DFT results

ZrSiSe [P4/nmm], holes by HSE06 + spin-orbit coupling => (PF/τ)_max (300 K) 35 ×10¹⁰ W/(m K² s), (PF/τ)_max (600 K) 77 ×10¹⁰ W/(m K² s), (PF/τ)_max (900 K) 92 ×10¹⁰ W/(m K² s)
Ba3Te2S [P-3m1], electrons by HSE06 + spin-orbit coupling => (PF/τ)_max (300 K) 10 ×10¹⁰ W/(m K² s), (PF/τ)_max (600 K) 29 ×10¹⁰ W/(m K² s), (PF/τ)_max (900 K) 49 ×10¹⁰ W/(m K² s)